GaAlZnSe2STe [#1]; PBEsol; lowest ω_opt(Γ) (< 0 if imaginary) 73.25 cm-1; average high-frequency dielectric constant 7.542; orientationally averaged refractive index in the long-wavelength limit 2.746
InAg4 [#12]; PBEsol; lowest ω_opt(Γ) (< 0 if imaginary) 87.80 cm-1; electron-phonon interaction constant lambda 0.261; mean free path of electrons at 300 K 21.59 nm
SnMgP2O8 [#12]; PBEsol; lowest ω_opt(Γ) (< 0 if imaginary) 143.4 cm-1; average high-frequency dielectric constant 3.107; orientationally averaged refractive index in the long-wavelength limit 1.763
Ca3GaO [Pm-3m], +0.8% biaxial strain in the (001) plane; HSEsol (remark: doubtful); lowest ω_opt(Γ) (< 0 if imaginary) 109.3 cm-1
GaCaH5 [#4], (001) in-plane biaxial strain of +3%; SevenNet-l3i5 (machine-learned potential); lowest ω_opt(Γ) (< 0 if imaginary) 65.43 cm-1
Te3SeO8 [#5], at p = 2 GPa; HSE06; lowest ω_opt(Γ) (< 0 if imaginary) 38.60 cm-1
Zn4SeS3Cl4 [P1]; r2SCAN; lowest ω_opt(Γ) (< 0 if imaginary) 45.53 cm-1; average high-frequency dielectric constant 4.148; orientationally averaged refractive index in the long-wavelength limit 2.037
Pt2Se2ClF3 [P1], on the lattice of Pt2Te2ClF3; rVV10; lowest ω_opt(Γ) (< 0 if imaginary) 63.94 cm-1
Sn2CuIn2 [C2/m]; PET-OMat-S (machine-learned potential); lowest ω_opt(Γ) (< 0 if imaginary) 16.27 cm-1
CrNi [#51]; r2SCAN; lowest ω_opt(Γ) (< 0 if imaginary) 121.5 cm-1
ZrAl2O5 [#63]; rigid-ion Morse (force field); lowest ω_opt(Γ) (< 0 if imaginary) 105.2 cm-1
Mg5S4Te [R3m]; r2SCAN; lowest ω_opt(Γ) (< 0 if imaginary) 36.78 cm-1
Pt2Sn3S8Se2 [#156], -0.5% axial strain in the [11-20] direction; PET-OMat-S+D3(BJ) (machine-learned potential); lowest ω_opt(Γ) (< 0 if imaginary) 17.59 cm-1
TaNb2AsP2 [Imm2]; r2SCAN; lowest ω_opt(Γ) (< 0 if imaginary) 57.42 cm-1
Hf4Ru5Ga [P4/mmm]; PBEsol; lowest ω_opt(Γ) (< 0 if imaginary) 49.62 cm-1
Zn4HgTe5 [#119], at p = 4 GPa; r2SCAN; lowest ω_opt(Γ) (< 0 if imaginary) 17.10 cm-1